First-principles data

r²SCAN+rVV10 shifted to the HSE06 gap predicts that C20H11NO2 (C2/c) has a long-wavelength refractive index of 2.02, a high-frequency relative permittivity of 4.07, a refractive index n (λ = 589 nm) of 2.18, a long-wavelength refractive-index anisotropy of 0.633, a refractive-index anisotropy at 589 nm of 0.877 and a direct absorption onset at α = 1 μm⁻¹ of 2.75 eV.